W3O8(SO4) in P21 was studied in HSE06+D3, where its E_form equals -1.8 eV per atom.
Within r²SCAN, MgS in R3m (remark: signs depend on the cell's orientation) is found to have a r33 (electronic contribution) of 0.17 pm/V, a r13 (electronic contribution) of -0.20 pm/V, a r51 (electronic contribution) of -0.20 pm/V and a r22 (electronic contribution) of -0.17 pm/V.
Within rev-vdW-DF2, orthorhombic germanium disulfide (GeS2) in Ibam is found to have a magnetic moment of 0.0 μB per atom.
beta-silver gallium oxide (temperature: 300, bands: hse06, carriers: holes, doping: 19) was studied in r²SCAN's bands fitted to HSE06's (with spin-orbit coupling), where its HSE06+SOC band gap of the bands used equals 1.78 eV.